Computed values

* Mg3Pt12Sn in P4/mmm: r²SCAN unit cell volume 247.0 Å³, number of formula units Z 1, volume per atom 15.44 Å³
* monoclinic SnSiO<sub>4</sub> in P2/c, no. 13: rigid-ion Morse (force field) unit cell volume 124.0 Å³, number of formula units Z 2
* orthorhombic Sc<sub>4</sub>Si<sub>2</sub>N in Pbam, no. 55: PBEsol unit cell volume 244.6 Å³, number of formula units Z 2, volume per atom 17.47 Å³
* monoclinic AlGe<sub>3</sub>N<sub>5</sub> in P2<sub>1</sub>, no. 4: r²SCAN unit cell volume 438.8 Å³, number of formula units Z 4
* ScZrTe2 in P-3m1: r²SCAN unit cell volume (Z = 1) 99.00 Å³
* trigonal In<sub>6</sub>NP<sub>5</sub> in P3m1, no. 156: PET-MAD-S 1.6 (machine-learned potential) unit cell volume (12 atoms) 286.6 Å³
* Tl2Ga2AlAs5 in I-4m2: LDA unit cell volume (20 atoms) 499.3 Å³
* monoclinic In<sub>2</sub>Sb<sub>2</sub>TeSe<sub>5</sub> in Pm, no. 6: rVV10 unit cell volume (10 atoms) 284.8 Å³
* KHgBi in P-6m2: r2SCAN+rVV10 unit cell volume (Z = 1) 110.4 Å³
* Si2C3 in I-4m2: GFN1-xTB (tight binding) unit cell volume 200.4 Å³, number of formula units Z 4
* monoclinic La<sub>2</sub>MgMoO<sub>6</sub> in P2<sub>1</sub>/c, no. 14: r²SCAN unit cell volume (20 atoms) 253.4 Å³
* w-aluminum nitride: LDA unit cell volume (Z = 2) 41.08 Å³
* monoclinic Zr<sub>5</sub>NbB<sub>5</sub> in C2/m, no. 12: HSE03 unit cell volume (22 atoms) 333.8 Å³
* tetragonal Ba<sub>3</sub>CaZn<sub>2</sub> in P4/mmm, no. 123: r²SCAN unit cell volume 242.2 Å³, number of formula units Z 1
* CdNiO2 in R-3m: PBEsol unit cell volume (hexagonal axes, Z = 3) 129.8 Å³
* rhombohedral Fe<sub>6</sub>Co in R-3, no. 148: PBEsol unit cell volume (hexagonal axes) 229.5 Å³, number of formula units Z 3